With r2SCAN meta-GGA, we obtain for KSi2N3 (space group Cmc21) a magnetic moment of 0.00 μB per formula unit.
Calculations on orthorhombic Pt₆FeCo₅ (space group Immm) with DFT (PBEsol) yield a magnetic moment of 14.55 μB per formula unit.
With r2SCAN meta-GGA, we obtain for monoclinic Ga₂Si₂O₇ (space group P2₁/c) a magnetic moment of 0.00 μB per formula unit.
Calculations on cubic TiTe (space group F4̄3m) with r2SCAN meta-GGA (remark: another spin order may be lower) yield a magnetic moment of 2.0 μB per formula unit.